DFT results

HSE06 hybrid DFT run on MgAl2B6 (P6/mmm) finished: unit cell volume = 78.09 Å³, number of atoms in the cell = 9
r2SCAN meta-GGA run on wurtzite magnesium telluride (P63mc) finished: unit cell volume = 135.2 Å³, number of formula units Z = 2
RPBE run on HfNbO4 (P-4m2) finished: unit cell volume (Z = 1) = 68.21 Å³
MACE-MPA-0 (machine-learned potential) run on ScAl2BN4 (P3m1) finished: unit cell volume = 83.42 Å³, number of formula units Z = 1
r2SCAN meta-GGA run on Zn2Sn2Sb3As (C2) finished: unit cell volume = 478.2 Å³, number of formula units Z = 2
r2SCAN meta-GGA run on BaAg2Ge2 (P4/nmm) finished: unit cell volume (10 atoms) = 231.3 Å³
DFT (PBE) run on HfSO5 (Pnma) finished: unit cell volume = 449.4 Å³, number of atoms in the cell = 28
SevenNet-0 (machine-learned potential) run on PdO2F (C2221) finished: unit cell volume (Z = 4) = 183.9 Å³
rVV10 run on HfZrS2Se2 (C2/m) finished: unit cell volume (12 atoms) = 294.8 Å³
HSE06 hybrid DFT run on Sr2LaRuO6 (R-3) (remark: not the ground state) finished: unit cell volume (hexagonal axes) = 439.8 Å³, number of formula units Z = 3
r2SCAN meta-GGA run on RbNbIF5 (P1) finished: unit cell volume = 195.8 Å³, number of formula units Z = 1
HSE06 hybrid DFT run on Ag2HgSnS2TeSe (Cm) finished: unit cell volume = 446.1 Å³, number of atoms in the cell = 16
PET-OMat-S (machine-learned potential) run on BaCuSi (P63/mmc) finished: unit cell volume (Z = 2) = 152.4 Å³
r2SCAN meta-GGA run on K6O (P-3m1) finished: unit cell volume = 342.3 Å³, number of atoms in the cell = 7
r²SCAN+rVV10 run on HgBeTe2 (P-4m2) finished: unit cell volume = 112.2 Å³, number of formula units Z = 1, volume per atom = 28.06 Å³
r²SCAN+rVV10 run on matlockite-type calcium fluorochloride finished: unit cell volume = 100.9 Å³, number of atoms in the cell = 6, volume per atom = 16.82 Å³
r²SCANh run on SrNb2O4 (Pbcm) finished: unit cell volume = 372.4 Å³, number of formula units Z = 4
DFT (PBE) run on vanadium dioxide (VO2) (I41/amd) finished: unit cell volume = 132.3 Å³, number of formula units Z = 4
r²SCAN+rVV10 run on Cs2CoI4 (Pnma) finished: unit cell volume (28 atoms) = 1245 Å³
PET-MAD-S 1.6+D3(BJ) (machine-learned potential) run on In6GaAs3Sb4 (Cm) finished: unit cell volume = 855.9 Å³, number of atoms in the cell = 28, volume per atom = 30.57 Å³
PET-OMat-S (machine-learned potential) run on semseyite (Pb9Sb8S21) finished: unit cell volume = 4186 Å³, number of formula units Z = 4
BEEF-vdW run on HfWGeSi3 (P4mm) finished: unit cell volume (6 atoms) = 91.48 Å³
r2SCAN meta-GGA run on Na3Ga (P4/mmm) finished: unit cell volume = 117.7 Å³, number of formula units Z = 1, volume per atom = 29.41 Å³
PET-OMAD-S (machine-learned potential) run on Ga4NPAs2 (I-42m) finished: unit cell volume (Z = 4) = 598.6 Å³, volume per atom = 18.71 Å³